Calculated properties

Formula  Space group  Case  Theory  Remark  Result
CrCa$_2$F$_8$  #2  -  r²SCAN+U  -  Cr 3d orbital occupancy per atom 3.6; barycentre of the filled part of the Cr 3d band referenced to the valence band edge E$_v$ -3.39 eV; F 2p orbital occupancy per atom 5.6; barycentre of the filled part of the F 2p band referenced to the valence band edge E$_v$ -2.63 eV
Rh$_2$GeSb  #26  -  optB86b-vdW  -  ΔH$_f$ -0.51 eV atom⁻¹
Na$_4$Fr$_4$Te$_3$Se  #107  uniaxial strain ε = +2% along [110]  r2SCAN meta-GGA  -  frequency of the lowest Γ-point optical mode (negative values denote imaginary frequencies) 27.46 1/cm
NiRu$_2$W  #123  neutral Ni-site vacancy (VNi), periodic cell with 32 atoms  DFT (PBEsol)  -  N(E) within ~0.4 eV of E$_F$ 0.779 states/eV per atom
CuFe$_2$Cr  #139  -  r2SCAN meta-GGA  doubtful  average volume per atom 12.1 Å^3/atom
Nb$_2$Ti$_2$CN$_3$  #99  neutral C-on-N antisite (CN) (site 3 of 3), periodic cell with 32 atoms  HSE06 hybrid DFT  -  N(E) within ~0.4 eV of E$_F$ 0.332 states/eV per atom
Y3In  I4/mmm  -  r2SCAN meta-GGA  -  Im ε$_{inter}$ at ħω = 3 eV 8.2; Im ε$_{inter}$ at ħω = 5 eV 7.7
I4/mmm ZrAl3(001) on P63mc InN(10-10)  -  -  r²SCAN+rVV10  -  shortest distance across the interface 1.89 Å; interface dipole barrier -0.159 eV
Rb$_2$Cs$_2$TeSe  #74  -  HSE06 hybrid DFT  -  theoretical energy band gap 2.71 eV
MoPrO$_4$Cl  #14  -  r2SCAN meta-GGA  4f levels left out  ΔE$_{hull}$ 0.0 meV per atom; volumetric mass density 5.05 g/cc
Sn$_5$Ga$_3$F$_{19}$  #108  -  r2SCAN meta-GGA  -  first-neighbor distance r(Ga–F) 1.83 Å; first-neighbor distance r(Sn–F) 2.16 Å
Ag3HfF7  Cm  -  SevenNet-0 (machine-learned potential)  -  frequency of the lowest Γ-point optical mode (negative values denote imaginary frequencies) 16.46 1/cm
TiTaNi  Fmmm  -  r2SCAN meta-GGA  -  V$_{zz}$(Ti) 2.07 ×10²¹ V/m²; η of the EFG at Ti 0.58; magnitude of the Ti quadrupole coupling constant 12.4 MHz; maximum titanium nuclear quadrupole resonance (NQR) frequency 2.56 MHz; V$_{zz}$(Ta) 16.8 ×10²¹ V/m²; η of the EFG at Ta 0.77
Tl3AsS4  Pnma  -  r²SCAN+rVV10  -  F$_{vib}$(50 K) 25 meV per atom; F$_{vib}$(100 K) 16 meV per atom; F$_{vib}$(200 K) -14 meV per atom; F$_{vib}$(298 K) -54 meV per atom; F$_{vib}$(600 K) -222 meV per atom; F$_{vib}$(1000 K) -503 meV per atom
Nb$_2$SrO$_4$  #57  -  r2SCAN meta-GGA  -  BTE-calculated LTC along the a axis at room temperature using r2SCAN 28.88 W m-1 K-1; r2SCAN lattice thermal conductivity κ$_L$ in the b direction at room temperature from the phonon Boltzmann equation 8.75 W m-1 K-1; κ$_L$ along c at room temperature (r2SCAN-BTE) 25.36 W m-1 K-1; Λ at κ$_{cum}$/κ$_L$ = 0.5 (r2SCAN phonon BTE, 300 K) 35.0 nm; isotopically pure average lattice thermal conductivity at room temperature (r2SCAN, BTE) 21.36 W m-1 K-1; proportion of heat-carrying phonon scattering due to four-phonon interactions in an r2SCAN BTE calculation at room temperature 3.0 %
SrMoO$_6$Se  #2  -  HSE06 hybrid DFT  -  theoretical energy band gap 3.61 eV
Ti$_2$GaC(0001) (P6$_3$/mmc) on ScRh$_3$(111) (Pm-3m)  -  -  r²SCAN+rVV10  -  ideal work of separation (W$_{sep}$) 4.87 J/m²; shortest distance across the interface 2.48 Å; contact potential 0.29 eV
ScSi$_4$B$_{18}$C  #12  -  r²SCAN+SOC  The undoped crystal's own electrons and holes change the coefficient by 10 μV/K or more up to 10¹⁸ per cm³ at 900 K, and the second set's often at heavier doping and lower temperature too. Those values hang on the gap, and on giving electrons and holes the same relaxation time. r2SCAN usually makes a gap too narrow  undoped electrical conductivity over relaxation time along the best-conducting direction at 600 K 0.00021 ×10¹⁸ per Ω m s; undoped electrical conductivity over relaxation time along the best-conducting direction at 900 K 0.015 ×10¹⁸ per Ω m s; undoped electrical conductivity over relaxation time along the second principal axis at 600 K 0.00019 ×10¹⁸ per Ω m s; undoped electrical conductivity over relaxation time along the second principal axis at 900 K 0.012 ×10¹⁸ per Ω m s; undoped conductivity-to-relaxation-time ratio in the third most conductive principal direction at 600 K 0.00012 ×10¹⁸ per Ω m s; undoped conductivity-to-relaxation-time ratio in the third most conductive principal direction at 900 K 0.0083 ×10¹⁸ per Ω m s
NaMg2AlSe4  I-42m  -  r2SCAN meta-GGA  -  electron effective mass m* 0.23 m_0
Fe3Si  Fm-3m  -  r²SCAN, with independent particles  -  365 nm k value of the film 2.59; refractive index n of the film at 365 nm 2.17
In$_5$Zn$_3$Sr$_2$  #115  -  r2SCAN meta-GGA  -  Re(ε) at 633 nm -7.7; ε$_2$ at 633 nm 27
AlSrGeF  #129  -  r2SCAN meta-GGA  -  magnitude of the Al quadrupole coupling constant 0.522 MHz; maximum aluminum nuclear quadrupole resonance (NQR) frequency 0.157 MHz; V$_{zz}$(Ge) -1.67 ×10²¹ V/m²; η of the EFG at Ge 0.00; magnitude of the Ge quadrupole coupling constant 7.92 MHz; maximum germanium nuclear quadrupole resonance (NQR) frequency 1.32 MHz
BiPd$_3$  #51  -  r2SCAN meta-GGA  -  Re(ε) at 633 nm -6.9; ε$_2$ at 633 nm 22
Mo$_2$ZrScC$_3$  #8  -  r2SCAN meta-GGA  -  V$_{zz}$(Sc) -2.88 ×10²¹ V/m²; η of the EFG at Sc 0.51; magnitude of the Sc quadrupole coupling constant 15.3 MHz; maximum scandium nuclear quadrupole resonance (NQR) frequency 3.20 MHz; V$_{zz}$(Zr) -7.37 ×10²¹ V/m²; η of the EFG at Zr 0.82
columbite-type MgV2O6  Pbcn  at 600 K  r2SCAN meta-GGA  -  cubic anharmonic force as a percentage of the harmonic force at classical thermal displacements 21; 100 × τ$_{4ph}$⁻¹/τ$_{total}$⁻¹ for heat-carrying modes 10; Wigner coherence term as a percentage of total κ$_L$ 38
Sr$_5$OS$_4$  #79  -  r²SCAN+rVV10  -  mean Bader effective charge Q$_B$ of Sr 1.52 e; mean Bader effective charge Q$_B$ of O -1.54 e; mean Bader effective charge Q$_B$ of S -1.51 e
VZrGe  #139  -  r2SCAN meta-GGA  -  ΔH$_f$ -0.74 eV atom⁻¹
C6H6ClN3  P21/c  -  r²SCAN+rVV10  -  first-neighbor distance r(H–N) 1.01 Å; first-neighbor distance r(C–H) 1.08 Å; first-neighbor distance r(C–N) 1.16 Å; smallest carbon–carbon separation d$_{min}$ 1.36 Å; first-neighbor distance r(H–Cl) 2.07 Å
Fe$_4$TiMg  #216  -  r2SCAN meta-GGA  -  smallest iron–iron separation d$_{min}$ 2.43 Å; first-neighbor distance r(Mg–Fe) 2.85 Å; first-neighbor distance r(Ti–Fe) 2.85 Å
Al$_2$Pt$_4$HfSc  #187  -  r2SCAN meta-GGA  -  ρλ product along the least favorable axis 28.6 ×10⁻¹⁶ Ω m²
Al$_2$MgBaSi  #44  -  r2SCAN meta-GGA  -  D(E$_F$) 0.23 per eV per atom
GaNiCe  #189  -  r2SCAN meta-GGA  -  reflection dip wavelength λ$_{dip}$ 570 nm; reflectance R(λ$_{dip}$) 48 %